60.1ZnO·23.1In₂O₃·16.8Ga₂O₃ glass was studied in r2SCAN+rVV10 (remark: a learned potential made the glass), where its harmonic heat capacity (500 K) equals 0.501 J/(g K) and its harmonic heat capacity (600 K) equals 0.515 J/(g K). H-type La₂O₇Si₂ (space group #2) was studied in r2SCAN0, where its magnetic moment equals 0.00 μB/atom. Al₃FeSc₃Sn₂ (space group #189) was studied in r²SCAN, where its largest spin moment within a sphere equals 1.52 μB. Within r2SCAN+rVV10, monolayer BiOCl supported on NbN(100) is found to have a spacing of 2.779 Å, a work function of the contact of 3.140 eV and a change of vacuum level on adding the sheet of 0.954 eV. PSeSn (space group #52) (-3% equibiaxial strain in (001), other strain components zero) was studied in N12-SX, where its theoretical smallest direct gap equals 2.259 eV. Within r²SCAN, RhPt5In2 (space group Pbam) is found to have a nearest neighbours (Rh–In) of 2.80 Å and a nearest neighbours (Pt–Pt) of 2.81 Å. GaNV₂ (space group #166) was studied in r²SCAN, where its density of states within about 0.2 eV of the Fermi level equals 0.932 states/eV per atom, its mean Fermi velocity equals 3.205 10⁵ m/s, its Drude plasma energy (mean over directions) equals 5.157 eV, its Drude plasma energy (in the basal plane) equals 5.054 eV, its Drude plasma energy (along c) equals 5.357 eV and its resistivity times mean free path, ρλ (mean over directions) equals 7.208 10⁻¹⁶ Ω m². HgTe₄Zn₃ (space group #31) was studied in r2SCAN+rVV10, where its bulk over shear modulus equals 2.34, its longitudinal sound speed equals 3.50 km/s, its transverse sound speed equals 1.83 km/s, its mean sound speed equals 2.04 km/s, its Debye temperature equals 197 K and its minimum lattice thermal conductivity equals 0.42 W/(m K). Within r²SCAN, Hf2NiPtCu2Al2 (space group P-4m2) is found to have a permittivity at 633 nm (ε1) of -1.0 and a permittivity at 633 nm (ε2) of 14. Within MVS, a film, in (110) orientation, of Ag₅Mg₄Zn (~9 Å thick, outermost Mg replaced by In) (remark: doubtful) is found to have a density of states within about 0.2 eV of the Fermi level of 0.321 states/eV per atom. Within HSE06, a neutral Bi vacancy in Zr10Ga3Bi3 (space group P-62m) (32-atom cell, from the pure elements) (remark: doubtful: it includes the strain energy of another functional's geometry) is found to have a formation energy of 3.78 eV. CsCmO2 (space group P63/mmc) was studied in r²SCAN, where its mean Bader charge (Cs) equals 0.78 e, its mean Bader charge (Cm) equals 2.03 e and its mean Bader charge (O) equals -1.40 e.